First-principles data

crystal  symmetry  method  result
Ag2CrF5  Immm  r2SCAN+U  ∂Eg/∂p -7.9 meV/GPa; theoretical volumetric deformation potential of the energy gap 0.50 eV; theoretical rate of change of the minimum vertical gap with the natural logarithm of volume 0.50 eV; log-log slope of magnetic moment versus volume 0.03; bulk modulus (K) 62.7 GPa
Ba2PF  P3m1  r2SCAN+rVV10  ∂Eg/∂p 23.5 meV/GPa; theoretical volumetric deformation potential of the energy gap -0.72 eV; theoretical rate of change of the minimum vertical gap with the natural logarithm of volume -0.81 eV; bulk modulus (K) 30.6 GPa
BaCuScTe2Se  Cmcm  r2SCAN+rVV10  ∂Eg/∂p -44.4 meV/GPa; theoretical volumetric deformation potential of the energy gap 2.24 eV; theoretical rate of change of the minimum vertical gap with the natural logarithm of volume 1.41 eV; bulk modulus (K) 50.5 GPa
MnZrSnO6  P42nm  r2SCAN+U  ∂Eg/∂p 34.0 meV/GPa; theoretical volumetric deformation potential of the energy gap -7.25 eV; theoretical rate of change of the minimum vertical gap with the natural logarithm of volume -7.25 eV; log-log slope of magnetic moment versus volume 0.59; bulk modulus (K) 213 GPa
TaSbO5  C2/c  r2SCAN meta-GGA  ∂Eg/∂p 44.2 meV/GPa; theoretical volumetric deformation potential of the energy gap -9.66 eV; theoretical rate of change of the minimum vertical gap with the natural logarithm of volume -8.54 eV; bulk modulus (K) 219 GPa
C3H9Cl2CuNO2  P2_1/c  r2SCAN+rVV10  ∂Eg/∂p -96.5 meV/GPa; theoretical volumetric deformation potential of the energy gap 1.39 eV; theoretical rate of change of the minimum vertical gap with the natural logarithm of volume 1.39 eV; log-log slope of magnetic moment versus volume 0.03; bulk modulus (K) 14.4 GPa
ZnTiSiO5  Cc  r2SCAN meta-GGA  ∂Eg/∂p -12.5 meV/GPa; theoretical volumetric deformation potential of the energy gap 1.59 eV; theoretical rate of change of the minimum vertical gap with the natural logarithm of volume 1.56 eV; bulk modulus (K) 127 GPa
NaGdCoWO6  P2_1  r2SCAN+U  ∂Eg/∂p -20.1 meV/GPa; theoretical volumetric deformation potential of the energy gap 2.88 eV; theoretical rate of change of the minimum vertical gap with the natural logarithm of volume 2.57 eV; log-log slope of magnetic moment versus volume 0.02; bulk modulus (K) 143 GPa
ZnSb2  P2_1/c  r2SCAN+rVV10  ∂Eg/∂p 19.4 meV/GPa; theoretical volumetric deformation potential of the energy gap -0.91 eV; theoretical rate of change of the minimum vertical gap with the natural logarithm of volume -1.23 eV; bulk modulus (K) 46.8 GPa
TiVO4  C2/m  r2SCAN+U  ∂Eg/∂p -14.4 meV/GPa; theoretical volumetric deformation potential of the energy gap 2.55 eV; theoretical rate of change of the minimum vertical gap with the natural logarithm of volume 2.27 eV; log-log slope of magnetic moment versus volume 0.50; bulk modulus (K) 177 GPa
Ca2Mg(PO4)2·2H2O  P-1  r2SCAN meta-GGA  ∂Eg/∂p 82.0 meV/GPa; theoretical volumetric deformation potential of the energy gap -7.18 eV; theoretical rate of change of the minimum vertical gap with the natural logarithm of volume -7.07 eV; bulk modulus (K) 87.5 GPa
In2Se5  I4/m  r2SCAN+rVV10  ∂Eg/∂p -46.6 meV/GPa; theoretical volumetric deformation potential of the energy gap 1.27 eV; theoretical rate of change of the minimum vertical gap with the natural logarithm of volume -0.19 eV; bulk modulus (K) 27.2 GPa
CaC2O4  C2/m  r2SCAN meta-GGA  ∂Eg/∂p 0.2 meV/GPa; theoretical volumetric deformation potential of the energy gap -0.01 eV; theoretical rate of change of the minimum vertical gap with the natural logarithm of volume -0.24 eV; bulk modulus (K) 45.9 GPa
Tl3As2Br9  Cm  r2SCAN+rVV10  ∂Eg/∂p -205 meV/GPa; theoretical volumetric deformation potential of the energy gap 3.56 eV; theoretical rate of change of the minimum vertical gap with the natural logarithm of volume 3.55 eV; bulk modulus (K) 17.4 GPa
Ag5CoF8  I-4  r2SCAN+U  ∂Eg/∂p 4.9 meV/GPa; theoretical volumetric deformation potential of the energy gap -0.27 eV; theoretical rate of change of the minimum vertical gap with the natural logarithm of volume -0.74 eV; log-log slope of magnetic moment versus volume 0.01; bulk modulus (K) 54.7 GPa
Na3BiO(OH)4·2H2O  P-1  r2SCAN+rVV10  ∂Eg/∂p 59.8 meV/GPa; theoretical volumetric deformation potential of the energy gap -1.95 eV; theoretical rate of change of the minimum vertical gap with the natural logarithm of volume -2.03 eV; bulk modulus (K) 32.6 GPa
LiAlAs2O7  C2  r2SCAN meta-GGA  ∂Eg/∂p 47.6 meV/GPa; theoretical volumetric deformation potential of the energy gap -5.69 eV; theoretical rate of change of the minimum vertical gap with the natural logarithm of volume -5.06 eV; bulk modulus (K) 120 GPa
BaCuFeF7  C2  r2SCAN+U  ∂Eg/∂p 1.5 meV/GPa; theoretical volumetric deformation potential of the energy gap -0.10 eV; theoretical rate of change of the minimum vertical gap with the natural logarithm of volume -0.10 eV; log-log slope of magnetic moment versus volume -0.01; bulk modulus (K) 66.0 GPa
SrFeTi(PO4)3  R3c  r2SCAN+U  ∂Eg/∂p 44.1 meV/GPa; theoretical volumetric deformation potential of the energy gap -5.38 eV; theoretical rate of change of the minimum vertical gap with the natural logarithm of volume -5.47 eV; log-log slope of magnetic moment versus volume 0.02; bulk modulus (K) 122 GPa
PdSi64  P-43m  r2SCAN meta-GGA  ∂Eg/∂p -13.7 meV/GPa; theoretical volumetric deformation potential of the energy gap 1.33 eV; bulk modulus (K) 97.4 GPa
Cs2CeI4Br2  C2/m  r2SCAN+rVV10  ∂Eg/∂p 17.0 meV/GPa; theoretical volumetric deformation potential of the energy gap -0.22 eV; theoretical rate of change of the minimum vertical gap with the natural logarithm of volume -0.22 eV; bulk modulus (K) 13.1 GPa
K6Co2O5  P42/mnm  r2SCAN+U  ∂Eg/∂p 83.9 meV/GPa; theoretical volumetric deformation potential of the energy gap -3.38 eV; theoretical rate of change of the minimum vertical gap with the natural logarithm of volume -3.40 eV; log-log slope of magnetic moment versus volume 0.10; bulk modulus (K) 40.3 GPa
BaSnSi3O9  P-6c2  r2SCAN meta-GGA  ∂Eg/∂p 57.1 meV/GPa; theoretical volumetric deformation potential of the energy gap -6.79 eV; theoretical rate of change of the minimum vertical gap with the natural logarithm of volume -6.84 eV; bulk modulus (K) 119 GPa
YAlS3  Pnma  r2SCAN meta-GGA  ∂Eg/∂p 8.3 meV/GPa; theoretical volumetric deformation potential of the energy gap -0.74 eV; theoretical rate of change of the minimum vertical gap with the natural logarithm of volume -1.63 eV; bulk modulus (K) 90.0 GPa
CsLiLa2O4  Cmcm  r2SCAN meta-GGA  ∂Eg/∂p -20.7 meV/GPa; theoretical volumetric deformation potential of the energy gap 1.63 eV; theoretical rate of change of the minimum vertical gap with the natural logarithm of volume 1.57 eV; bulk modulus (K) 78.7 GPa
Na2B2O4(OH)4·6H2O  P-1  r2SCAN+rVV10  ∂Eg/∂p 61.1 meV/GPa; theoretical volumetric deformation potential of the energy gap -1.94 eV; theoretical rate of change of the minimum vertical gap with the natural logarithm of volume -1.99 eV; bulk modulus (K) 31.7 GPa
PbZnF6  R-3  r2SCAN meta-GGA  ∂Eg/∂p 23.0 meV/GPa; theoretical volumetric deformation potential of the energy gap -0.51 eV; theoretical rate of change of the minimum vertical gap with the natural logarithm of volume -0.51 eV; bulk modulus (K) 22.4 GPa
Na2MgGeO4  Pc  r2SCAN meta-GGA  ∂Eg/∂p 62.2 meV/GPa; theoretical volumetric deformation potential of the energy gap -4.56 eV; theoretical rate of change of the minimum vertical gap with the natural logarithm of volume -4.77 eV; bulk modulus (K) 73.3 GPa
Ca2CrF8  P-1  r2SCAN+U  ∂Eg/∂p -5.2 meV/GPa; theoretical volumetric deformation potential of the energy gap 0.38 eV; theoretical rate of change of the minimum vertical gap with the natural logarithm of volume 0.33 eV; log-log slope of magnetic moment versus volume 0.06; bulk modulus (K) 73.1 GPa
AgCuF3  C2/c  r2SCAN meta-GGA  ∂Eg/∂p -57.9 meV/GPa; theoretical volumetric deformation potential of the energy gap 4.08 eV; theoretical rate of change of the minimum vertical gap with the natural logarithm of volume 4.02 eV; log-log slope of magnetic moment versus volume 0.10; bulk modulus (K) 70.4 GPa
ZnTa4Te4Se4  F-43m  r2SCAN+rVV10  ∂Eg/∂p -24.3 meV/GPa; theoretical volumetric deformation potential of the energy gap 1.66 eV; theoretical rate of change of the minimum vertical gap with the natural logarithm of volume 0.61 eV; bulk modulus (K) 68.4 GPa
Cs4Co3F10  P-1  r2SCAN+U  ∂Eg/∂p -46.9 meV/GPa; theoretical volumetric deformation potential of the energy gap 1.77 eV; theoretical rate of change of the minimum vertical gap with the natural logarithm of volume 1.74 eV; log-log slope of magnetic moment versus volume 0.01; bulk modulus (K) 37.8 GPa